Simulation summary

With r2SCAN, we obtain for MgAgAs-type NiErSb (remark: signs depend on the cell's orientation) a 41 component of the linear electro-optic tensor r of 2.21 pm/V.